First-principles data

formula; symmetry; case; method; result; measured
ZnO (zinc oxide); Cmc21; -; PET-OMAD-S (machine-learned potential); "arithmetic mean of the Voigt and Reuss shear moduli 38.39 GPa; modulus of elasticity (Hill average) 105.7 GPa; C11 196.5 GPa; C12 123.3 GPa; C13 106.6 GPa; C33 217.3 GPa"; "ZnO (P63mc): Young's modulus 127 GPa; ZnO (hexagonal, P63mc): shear modulus 45 GPa (293 K, polycrystal average from single-crystal data)"
diamond (carbon); -; P = 12 GPa; PBEsol; "arithmetic mean of the Voigt and Reuss shear moduli 549.8 GPa; modulus of elasticity (Hill average) 1203 GPa; C11 1129 GPa; C12 176.4 GPa; C44 605.2 GPa"; "C (cubic, Fd-3m) at ambient pressure: C44 576 GPa (single crystal); C (diamond, Fd-3m) at ambient pressure: shear modulus 534.3 GPa (Brillouin scattering), Young's modulus 1200 GPa (natural diamond), C11 1076 GPa (single crystal, 293 K, ultrasonic), C12 124.7 GPa (single crystal, 250.2 K)"